{"compound": "tetragonal CsBe4P3", "space_group": "P4/mmm, No. 123", "method": "LDA", "cell volume (Z = 1) [Å³]": 128.9}
{"compound": "HfTiZr2S8", "space_group": "C222", "method": "PET-OMat-S (machine-learned potential)", "cell volume [Å³]": 562.6, "number of formula units Z": 2}
{"compound": "orthorhombic BiSF", "space_group": "Pnma, No. 62", "method": "r2SCAN+rVV10", "cell volume [Å³]": 223.9, "number of formula units Z": 4}
{"compound": "TaNb2WCo8", "space_group": "P3m1", "method": "r2SCAN", "cell volume (12 atoms) [Å³]": 146.5}
{"compound": "monoclinic CaFeO2Cl", "space_group": "P2_1/m, No. 11", "method": "r2SCAN+U", "cell volume (Z = 4) [Å³]": 297.8}
{"compound": "beta-tin monoselenide", "method": "LDA", "cell volume [Å³]": 201.0, "number of formula units Z": 4}
{"compound": "monoclinic NiCu2", "space_group": "C2/m, No. 12", "method": "EAM (force field)", "cell volume [Å³]": 139.2, "number of atoms in the cell": 12}
{"compound": "Ru4Nb3C6", "space_group": "R-3m", "method": "PET-OMAD-S (machine-learned potential)", "cell volume (hexagonal axes, Z = 3) [Å³]": 439.6, "volume per atom [Å³]": 11.27}
{"compound": "hexagonal NbP (niobium phosphide)", "space_group": "P-6m2, No. 187", "method": "PET-OMAD-S (machine-learned potential)", "cell volume (Z = 1) [Å³]": 31.07}
{"compound": "orthorhombic BiO(NO3) (bismuthyl nitrate)", "space_group": "Aem2, No. 39", "method": "r2SCAN+rVV10", "cell volume (Z = 4) [Å³]": 313.2}
{"compound": "trigonal MgBe2As2", "space_group": "P-3m1, No. 164", "method": "r2SCAN+rVV10", "cell volume (Z = 1) [Å³]": 78.80}
{"compound": "LaY3Se6", "space_group": "Fdd2", "method": "HSE06", "cell volume [Å³]": 2431, "number of atoms in the cell": 80, "volume per atom [Å³]": 30.38}
{"compound": "cubic Tl2PdF6", "space_group": "Fm-3m, No. 225", "method": "r2SCAN", "cell volume [Å³]": 624.2, "number of formula units Z": 4}
{"compound": "orthorhombic Fe3Ni3Ga2", "space_group": "Fmmm, No. 69", "method": "PBEsol", "remark": "doubtful: it relaxed to a cell whose proportions differ from the given one's by over 8%", "cell volume [Å³]": 364.5, "number of formula units Z": 4}
{"compound": "PNO2Cl6", "space_group": "C2/m", "method": "LDA", "cell volume (20 atoms) [Å³]": 380.9}
{"compound": "rhombohedral In5N4Sb", "space_group": "R3m, No. 160", "method": "r2SCAN", "cell volume (hexagonal axes, Z = 3) [Å³]": 561.4}
{"compound": "AlInSe2", "space_group": "I4/mcm", "method": "LDA", "cell volume [Å³]": 362.2, "number of formula units Z": 4}
{"compound": "LiAgGa2Se3Te", "space_group": "P1", "method": "PBEsol", "cell volume [Å³]": 199.5, "number of atoms in the cell": 8, "volume per atom [Å³]": 24.94}
{"compound": "Zn11BeTi24O60", "space_group": "Imm2", "method": "r2SCAN", "cell volume [Å³]": 2519, "number of formula units Z": 2}
{"compound": "orthorhombic In3RhGa2", "space_group": "Immm, No. 71", "method": "r2SCAN+rVV10", "cell volume (Z = 2) [Å³]": 236.2}
{"compound": "hexagonal Sc3NiPt2In3", "space_group": "P-62m, No. 189", "method": "r2SCAN", "cell volume (9 atoms) [Å³]": 167.7}
{"compound": "cubic Fe3Co", "space_group": "Pm-3m, No. 221", "method": "LAK", "remark": "doubtful", "cell volume [Å³]": 41.54, "number of atoms in the cell": 4, "volume per atom [Å³]": 10.38}
{"compound": "NaBiSn2O6", "space_group": "P4mm", "method": "MACE-MPA-0 (machine-learned potential)", "cell volume (10 atoms) [Å³]": 148.7}
{"compound": "orthorhombic Mg4Zn4SeTe7", "space_group": "Pmm2, No. 25", "method": "PBEsol", "cell volume [Å³]": 475.8, "number of formula units Z": 1}